| Crystal | Space group | Case | Method | Remark | Result |
|---|---|---|---|---|---|
| α-quartz silica | - | As_Si–V_Si | r2SCAN meta-GGA | As_Si–v_Si(-1) has rearranged away from the named sites; the host may rearrange around As_Si–v_Si(-1); the host may rearrange around v_Si(-2) | binding energy Eb for As_Si⁺¹ + V_Si⁻² ⇌ (As_Si–V_Si)⁻¹ (positive = bound) 3.63 eV |
| alpha-quartz germania | P3₁21 | Hᵢ–Hᵢ | r2SCAN meta-GGA | - | binding energy Eb for Hᵢ⁺¹ + Hᵢ⁺¹ ⇌ (Hᵢ–Hᵢ)⁺² (positive = bound) -0.60 eV |
| 2H-aluminum nitride | - | Be_Al–Ti_Al | PBE0 | - | binding energy Eb for Be_Al⁰ + Ti_Al⁺¹ ⇌ (Be_Al–Ti_Al)⁺¹ (positive = bound) 0.09 eV; binding energy Eb for Be_Al⁻¹ + Ti_Al⁺¹ ⇌ (Be_Al–Ti_Al)⁰ (positive = bound) 0.69 eV; binding energy Eb for Be_Al⁻¹ + Ti_Al⁰ ⇌ (Be_Al–Ti_Al)⁻¹ (positive = bound) 0.18 eV; binding energy Eb for Be_Al⁻¹ + Ti_Al⁻¹ ⇌ (Be_Al–Ti_Al)⁻² (positive = bound) -0.43 eV |
| hafnia | Pca2₁ | Y_Hf–V_O | HSE06 hybrid DFT | the host may rearrange around Y_Hf(+1) | binding energy Eb for Fermi level at the host's own trapped hole's level (positive = bound) 0.36 eV |
| zinc-blende SiGe | F4̄3m | C_Si–V_Ge, an ordered alloy | HSE06 hybrid DFT | C_Si–v_Ge(-2) can rearrange into a lower defect; C_Si(0) can rearrange into a lower defect; v_Ge(-3) can rearrange into a lower defect | binding energy Eb for n-type limit, EF = Ec (positive = bound) 0.27 eV |
| monoclinic gallium(III) oxide | - | Cl_O–N_O | PBE0 | Cl_O–N_O(+4) may not be converged | binding energy Eb for Cl_O⁺¹ + N_O⁺³ ⇌ (Cl_O–N_O)⁺⁴ (positive = bound) -1.59 eV |
| zircon-type ZrSiO₄ | - | F_O–V_Si | HSE06 hybrid DFT | F_O–v_Si can rearrange into a lower defect; v_Si(0) can rearrange into a lower defect; the host may rearrange around v_Si(0); v_Si can rearrange into a lower defect | binding energy Eb for neutral pair from neutral constituents (positive = bound) 5.95 eV |
| cubic Sc2O3 | Ia-3 | N on O's site next to a vacancy of O | HSE06 hybrid DFT | - | binding energy Eb for N_O⁺² + V_O⁺² ⇌ (N_O–V_O)⁺⁴ (positive = bound) -0.53 eV; binding energy Eb for N_O⁰ + V_O⁺² ⇌ (N_O–V_O)⁺² (positive = bound) 0.29 eV; binding energy Eb for N_O⁻¹ + V_O⁺² ⇌ (N_O–V_O)⁺¹ (positive = bound) 0.84 eV; binding energy Eb for N_O⁻¹ + V_O⁺¹ ⇌ (N_O–V_O)⁰ (positive = bound) 0.41 eV; binding energy Eb for N_O⁻¹ + V_O⁰ ⇌ (N_O–V_O)⁻¹ (positive = bound) 0.07 eV |
| anatase TiO2 | I41/amd | Y on Ti's site next to Y on Ti's site | HSE06 hybrid DFT | - | binding energy Eb for EF = Ev + Eg/2 (positive = bound) -0.11 eV; binding energy Eb for n-type limit, EF = Ec (positive = bound) -0.11 eV; binding energy Eb for neutral pair from neutral constituents (positive = bound) 0.20 eV |
| m-zirconium dioxide | - | Al_Zr–Ge_Zr | r2SCAN meta-GGA | - | binding energy Eb for Al_Zr⁰ + Ge_Zr⁰ ⇌ (Al_Zr–Ge_Zr)⁰ (positive = bound) 0.38 eV; binding energy Eb for Al_Zr⁻¹ + Ge_Zr⁰ ⇌ (Al_Zr–Ge_Zr)⁻¹ (positive = bound) 0.25 eV; binding energy Eb for Al_Zr⁻¹ + Ge_Zr⁻² ⇌ (Al_Zr–Ge_Zr)⁻³ (positive = bound) 0.05 eV |
| wurtzite ZnO | P63mc | S on O's site next to Sn on Zn's site | HSE06 hybrid DFT | - | binding energy Eb for S_O⁰ + Sn_Zn⁺² ⇌ (S_O–Sn_Zn)⁺² (positive = bound) 0.06 eV; binding energy Eb for S_O⁰ + Sn_Zn⁺¹ + e⁻ ⇌ (S_O–Sn_Zn)⁰ (positive = bound) -0.13 eV |
| IGZO | P2/m | W_In–Zn_Ga, an ordered alloy | PBE0 | - | binding energy Eb for W_In⁺² + Zn_Ga⁻¹ ⇌ (W_In–Zn_Ga)⁺¹ (positive = bound) 0.63 eV; binding energy Eb for W_In⁺¹ + Zn_Ga⁻¹ ⇌ (W_In–Zn_Ga)⁰ (positive = bound) 0.32 eV |
| diamond cubic silicon | Fd3̄m | Al_Si–Fᵢ | r2SCAN meta-GGA | - | binding energy Eb for Al_Si⁻¹ + Fᵢ⁺¹ ⇌ (Al_Si–Fᵢ)⁰ (positive = bound) 1.29 eV |
| carbon | Fd3̄m | N_C–Hᵢ | HSE06 hybrid DFT | - | binding energy Eb for p-type limit, EF = Ev (positive = bound) -0.22 eV; binding energy Eb for EF = Ev + Eg/2 (positive = bound) 3.16 eV; binding energy Eb for n-type limit, EF = Ec (positive = bound) 1.85 eV; binding energy Eb for neutral pair from neutral constituents (positive = bound) 3.94 eV |
| bixbyite indium(III) oxide | Ia3̄ | Mo_In–Hᵢ | HSE06 hybrid DFT | - | binding energy Eb for Mo_In⁺³ + Hᵢ⁺¹ ⇌ (Mo_In–Hᵢ)⁺⁴ (positive = bound) -0.84 eV; binding energy Eb for Mo_In⁺² + Hᵢ⁺¹ ⇌ (Mo_In–Hᵢ)⁺³ (positive = bound) -0.58 eV; binding energy Eb for Mo_In⁺¹ + Hᵢ⁺¹ ⇌ (Mo_In–Hᵢ)⁺² (positive = bound) -0.26 eV |
| HZO | Pc | Si_Hf–V_Hf, an ordered alloy | r2SCAN meta-GGA | the host may rearrange around Si_Hf–v_Hf(-1); the host may rearrange around v_Hf(-1); v_Hf can rearrange into a lower defect | binding energy Eb for Si_Hf⁰ + V_Hf⁻¹ ⇌ (Si_Hf–V_Hf)⁻¹ (positive = bound) 1.10 eV |